Simulation summary

VPt3 (Pm-3m) by r²SCAN → states at the Fermi level per eV per atom of its element (V 3d) 1.50, states at the Fermi level per eV per atom of its element (Pt 5d) 0.72
CePt (No. 63) by revPBE+D3 → net moment 0.24 μB per atom
ZnGa$_{4}$As$_{4}$S (No. 160) by PET-OMat-S (machine-learned potential) → bulk modulus 60 GPa
Hf$_{2}$Co$_{3}$Si (No. 194) by r²SCAN → wavelength (dip in reflectance) 480 nm, reflectance (dip in reflectance) 52 %
boric oxide (B$_{2}$O$_{3}$) (No. 167) by r2SCAN+rVV10 → energy above hull 49 meV/atom, cohesive energy 6.76 eV/atom, density 2.40 g/cm³ [experiment: B2O3 (amorphous): density = 1.844 g/cm³ (298 K, glass, 18-25 C); B2O3 (phase not stated): cohesive energy = 754.43 kcal/mol, or 6.5431 eV per atom (single crystal, atomization enthalpy at 298.15 K)]
KOsCl$_{2}$F$_{6}$ (No. 59) by r2SCAN+rVV10 → volume 21.4 Å³ per atom
La$_{2}$ZrO$_{5}$ (No. 62) by r²SCAN → electron mass (along a) 1.4 m_e, electron mass (along b) 2.4 m_e, electron mass (along c) 30 m_e
Ti$_{6}$CrIr$_{5}$ (No. 65) by r²SCAN → electrons per atom (filled shells, Ti 3d) 2.8, band centre from the Fermi level (filled shells, Ti 3d) -3.06 eV, electrons per atom (filled shells, Cr 3d) 5.4, band centre from the Fermi level (filled shells, Cr 3d) -1.65 eV, electrons per atom (filled shells, Ir 5d) 7.9, band centre from the Fermi level (filled shells, Ir 5d) -4.06 eV